First-principles data

WSiC2 (space group #31) / PBEsol / cell volume V (Z = 2): 91.84 Å³ / volume per atom: 11.48 Å³
AgPt2Zn (space group I-4m2) / TM / cell volume V (8 atoms): 120.5 Å³
NaZn4As3 (space group #166) / PET-OMat-S (machine-learned potential) / cell volume V (hexagonal axes, Z = 3): 507.5 Å³
Zr3CN (space group #160) / PBEsol / cell volume V (hexagonal axes): 221.0 Å³ / number of formula units Z: 3
cesium hexafluoroplatinate(IV) (Cs2PtF6) (space group #225) / PET-OMat-S (machine-learned potential) / cell volume V (Z = 4): 791.5 Å³
CaAs (space group #225) / r²SCAN / cell volume V: 216.1 Å³ / number of atoms in the cell: 8
ordered Sn0.5Ge0.5 (space group #186) / PET-OMAD-S (machine-learned potential) / cell volume V: 114.0 Å³ / number of atoms in the cell: 4
TlV2Cl8 (space group C2/m) / r²SCAN+U+rVV10 / cell volume V: 642.8 Å³ / number of atoms in the cell: 22 / volume per atom: 29.22 Å³
BaLuTe2 (space group #166) / r²SCAN / cell volume V (hexagonal axes, 12 atoms): 409.0 Å³
GaAlAsSb (space group #160) / PET-MAD-S 1.6 (machine-learned potential) / cell volume V (hexagonal axes): 623.3 Å³ / number of atoms in the cell: 24
TiWAlC (space group P-3m1) / PET-MAD-S 1.6 (machine-learned potential) / cell volume V: 108.7 Å³ / number of formula units Z: 2
AgH2F3 (space group #71) / r²SCAN+D4 / cell volume V (Z = 2): 147.5 Å³ / volume per atom: 12.29 Å³
distorted-rutile niobium dioxide (space group #88) / HSEsol / cell volume V: 1095 Å³ / number of formula units Z: 32
Ca3ZnO4 (space group I4/mmm) / MACE-MPA-0 (machine-learned potential) / cell volume V (Z = 2): 209.8 Å³
Li5BiO4 (space group C2) / r²SCAN / cell volume V (20 atoms): 203.2 Å³
rocksalt indium nitride / PBEsol / cell volume V: 99.92 Å³ / number of atoms in the cell: 8
K2Cu4S3 (space group #193) / r²SCAN+rVV10 / cell volume V: 390.4 Å³ / number of formula units Z: 2
BaTiN2 (space group P4/nmm) / PBEsol / cell volume V: 124.4 Å³ / number of formula units Z: 2
AlB2-type niobium diboride / SCAN / cell volume V (3 atoms): 27.60 Å³
Ca3AlAs3 (space group #62) / r²SCAN / cell volume V (Z = 4): 688.5 Å³ / volume per atom: 24.59 Å³
Cs2CdClI3 (space group #71) / PBEsol / cell volume V (Z = 2): 590.4 Å³
Sc3CuAl2 (space group #123) / r²SCAN / cell volume V: 111.6 Å³ / number of atoms in the cell: 6
CsLiMgI4 (space group #82) / r²SCAN / cell volume V (Z = 2): 654.1 Å³
Sn3P4 (space group P63/m) / PBEsol / cell volume V: 403.0 Å³ / number of atoms in the cell: 14